CoCuAl in P3m1 / SCAN (remark: another spin order may be lower) / magnetic moment 1.53 μB/formula unit
ThOs2Al in R-3m / r2SCAN meta-GGA (remark: the magnetic order is undecided) / magnetic moment 1.27 μB/formula unit
Sb3S4 in Pnma / r2SCAN+rVV10 / net moment per formula unit 0.00 μB
Li6Cu8Cd15 in R-3m / DFT-LDA / total spin moment per formula unit 0.00 μB
CuPdSe4 in P2/c / r2SCAN meta-GGA / net magnetic moment per formula unit 0.00 μB
TaFeB in P-62m / r2SCAN meta-GGA / magnetic moment 0.3 μB/formula unit
ZnGa2ON2 in P3m1 / r2SCAN meta-GGA / magnetic moment 0.00 μB per formula unit
V3CrB6 in Amm2 / r2SCAN meta-GGA / total magnetic moment per formula unit 0.00 μB